First-principles data

r2SCAN+rVV10 with HSE06 band edges run on S₂I₂O₁₁ (space group P2₁/c), interstitial Li atom (Liᵢ), at the chemical potentials of the host's decomposition phases (remark: further charges may be stable) finished: E_form at the VBM (q = +1) = -1.19 eV, E_form at the VBM (q = 0) = 2.23 eV
r2SCAN meta-GGA run on Ir₅CrTi₆ (space group Cmmm) finished: Ti 3d projected DOS at the Fermi level (states/eV per Ti atom) = 0.74, Cr 3d projected DOS at the Fermi level (states/eV per Cr atom) = 0.27, Ir 5d projected DOS at the Fermi level (states/eV per Ir atom) = 0.35
r2SCAN with HSE06 band edges run on KZn₂BO₃Cl₂ (space group R32), Zn vacancy defect (VZn) (remark: further charges may be stable) finished: unpaired electron count at charge 0 = 0.00, unpaired electron count at charge -1 = 1, unpaired electron count at charge -2 = 0.00
r2SCAN + spin-orbit coupling run on Mg2HgTe3 (space group Cc) finished: electrical conductivity per relaxation time σ/τ of the undoped material at 900 K = 0.00041 ×10¹⁸ per Ω m s